At the r²SCAN level, trigonal discandium carbide [#164] shows a theoretical Eg of 0.0 eV. According to r²SCAN, cubic niobium aluminum arsenide (Nb₆AlAs) [#200] has a theoretical Eg of 0.0 eV. At the HISS level, the (100) surface plane of tetragonal copper bismuthate [#139] (slab thickness = 7.8 Å) shows a theoretical Eg of 0.0 eV. When bulk Bi2CuO4 (phase not stated) is measured, the band gap is 1.5 eV (photocathode material). At the HSE06 level, trigonal Cs₆O₂Te [#157] shows a theoretical Eg of 2.5 eV. According to MS1, tetragonal intermetallic SrMg₂InSn [#107] has a theoretical Eg of 0.0 eV. At the r²SCAN level, cubic intermetallic MnNi₂Zn [#225] shows a theoretical Eg of 0.0 eV. According to HSE06, trigonal sodium barium technetium oxide (NaBa₃Tc₂O₉) [#164] has a theoretical Eg of 0.6 eV. At the HSE06 level, tetragonal yttrium ruthenium rhodium silicide (YRuRhSi₂) [#119] shows a theoretical Eg of 0.0 eV. According to HSE06, monoclinic Pt₃SSe₃Te₂ [#8] (+2% isotropic strain within the (001) plane) has a theoretical Eg of 0.0 eV. At the DSH level, LiCdBiF6 [P3] shows a theoretical Eg of 8.1 eV. At the WC level, Li2PbGeS3Se [Cm] shows a theoretical Eg of 1.9 eV. According to HSE06, triclinic NaSr₃SiS₃ [#2] has a theoretical Eg of 2.3 eV. According to GW (G0W0@r²SCAN), monoclinic lead magnesium tungsten oxide (PbMg₁₅W₈O₄₀) [#8] (start: r²SCAN) has a theoretical Eg of 3.6 eV. According to r²SCAN, rhombohedral indium gallium arsenide (In₃Ga₅As₈) [#160] (under 1 GPa) has a theoretical Eg of 0.3 eV. According to HSE06, monoclinic Cu₂CdSnSSe₃ [#8] (+2% axial strain in the [010] direction) has a theoretical Eg of 0.8 eV. According to HSE06, hexagonal cesium scandium selenide (CsScSe₂) [#194] has a theoretical Eg of 2.2 eV. According to HSE06+D3(BJ), NaHS [Aem2] (on the lattice of AgHS) has a theoretical Eg of 4.6 eV. At the PBEsol level, La2ZrO2 [I4/mmm] shows a theoretical Eg of 0.0 eV. According to LDA, hexagonal zirconium nickel silicide (ZrNiSi) [#189] (in the ZrRuSi lattice) has a theoretical Eg of 0.0 eV. At the r²SCAN level, LiYS2 [R-3m] shows a theoretical Eg of 2.4 eV. According to r²SCAN, trigonal potassium zirconium vanadium oxide (K₂ZrV₂O₈) [#147] has a theoretical Eg of 3.9 eV. According to GW (G0W0@r²SCAN), T2-MgAl₂C₂ [#164] has a theoretical Eg of 2.8 eV. According to HSE06, tetragonal calcium lanthanum telluride (CaLa₂Te₄) [#122] has a theoretical Eg of 1.8 eV. According to LDA, tetragonal scandium niobium antimonide (Sc₂NbSb) [#123] has a theoretical Eg of 0.0 eV. According to r²SCAN, tetragonal intermetallic BaIrIn₃ [#107] has a theoretical Eg of 0.0 eV. According to RPBE, orthorhombic RbY(TeO₃)₂ [#62] has a theoretical Eg of 3.6 eV. At the HSE06 level, C6H6CuN5 [Pmmn] shows a theoretical Eg of 4.8 eV. According to HSE06, orthorhombic silver gold iridium sulfide (Ag₂AuIrS₄) [#55] has a theoretical Eg of 1.3 eV. At the TPSS level, hexagonal CuSiNS [#186] shows a theoretical Eg of 0.0 eV. At the HSE06 level, hexagonal mercury tungsten oxide (HgW₃O₉) [#185] shows a theoretical Eg of 0.9 eV. According to optB88-vdW, tetragonal BeZnSi₂Bi₄ [#82] has a theoretical Eg of 0.0 eV. At the HSE06 level, orthorhombic cesium calcium indium oxide (CsCaInO₃) [#63] shows a theoretical Eg of 3.7 eV.